DFT results

Within rev-vdW-DF2, MgZrSb [P4/nmm, no. 129] is found to have a cell volume V of 138.6 Å³ and a number of atoms in the cell of 6.

Cd2HgO3 [Cc] was studied in SevenNet-0+D3(BJ) (machine-learned potential), where its cell volume V (Z = 4) equals 339.2 Å³.

Within PBE+D3(BJ), BaSrGe2O6 [P4/mmm, no. 123] is found to have a cell volume V of 120.5 Å³ and a number of atoms in the cell of 10.

Hg2GeSiAs4 [P1] was studied in PBEsol, where its cell volume V equals 399.0 Å³ and its number of formula units Z equals 2.

CuPt-ordered AlGaAs2 was studied in PBE, where its cell volume V (hexagonal axes) equals 283.8 Å³ and its number of atoms in the cell equals 12.

Within PET-OMat-S (machine-learned potential), TaGeSi [I4mm] is found to have a cell volume V (Z = 2) of 93.64 Å³.

Within PBEsol, Hf3Ti [Imm2, no. 44] is found to have a cell volume V of 163.1 Å³, a number of atoms in the cell of 8 and a volume per atom of 20.38 Å³.

Mg2PbSnS4 [P2/m, no. 10] was studied in r2SCAN, where its cell volume V equals 173.6 Å³ and its number of atoms in the cell equals 8.

Within r2SCAN, NaSb [Fm-3m, no. 225] is found to have a cell volume V (8 atoms) of 241.4 Å³ and a volume per atom of 30.18 Å³.

Mg3SnSe4 [Cmmm, no. 65] was studied in PET-OMAD-S (machine-learned potential), where its cell volume V (16 atoms) equals 351.3 Å³.

Within r2SCAN, Hf6NiBi2 [P-62m, no. 189] is found to have a cell volume V (Z = 1) of 191.9 Å³.

Within r2SCAN+rVV10, AgSb5S8 [P-1, no. 2] is found to have a cell volume V (Z = 2) of 687.4 Å³.